At the r²SCAN level, BaAu6Ga (R-3m) shows a ΔE_hull of 48 meV/atom, an E_coh of 3.57 eV atom⁻¹, a density of states at the Fermi energy of 0.23 per eV per atom, a Sommerfeld constant without mass enhancement of 4.32 mJ/(mol K²), a density of 12.75 g/cm3 and a DFT+SOC formation energy of -0.385 eV atom⁻¹.
According to PET-OMAD-S (machine-learned potential), Ta3Au (P4/mmm) has a min. optical phonon freq. at Γ (imag. as negative) of 105.3 cm-1, an average linear CTE at 300 K of 8.281 10⁻⁶/K, an average Grüneisen parameter at 300 K of 2.100, a CP(T = 300 K) of 98.32 J/(mol K) and a S_298.15 of 163.52 J/(mol K).
According to r²SCAN, TiPd6Pt (P4/mmm) has a ΔE_hull of 63 meV/atom, an E_coh of 4.73 eV atom⁻¹, a density of states at the Fermi energy of 0.95 per eV per atom, a Sommerfeld constant without mass enhancement of 17.92 mJ/(mol K²), a density of 12.28 g/cm3 and a DFT+SOC formation energy of -0.360 eV atom⁻¹.
According to r²SCAN, Au2ZrSn (I4/mmm) has a ΔE_hull of 97 meV/atom, an E_coh of 4.36 eV atom⁻¹, a density of states at the Fermi energy of 0.41 per eV per atom, a Sommerfeld constant without mass enhancement of 3.88 mJ/(mol K²), a density of 12.67 g/cm3 and a DFT+SOC formation energy of -0.416 eV atom⁻¹.